First-principles data

According to DFT-r2SCAN, orthorhombic TmPdAl (Pnma, No. 62) has a unit-cell volume (Z = 4) of 228.8 Å³ and a volume per atom of 19.07 Å³.

At the rigid-ion Morse (force field) level, orthorhombic BaSrTi$_2$O$_6$ (Imm2, No. 44) (remark: doubtful) shows a unit cell volume of 249.2 Å³ and a number of atoms in the cell of 20.

According to DFT-PBEsol, hexagonal-diamond Ge (P6$_3$/mmc, No. 194) has a volume of the unit cell of 91.86 Å³, a number of atoms in the cell of 4 and a volume per atom of 22.96 Å³.

According to MACE-MPA-0 (machine-learned potential), orthorhombic MnCoNi$_4$ (Pmmm, No. 47) has a cell volume (6 atoms) of 67.59 Å³.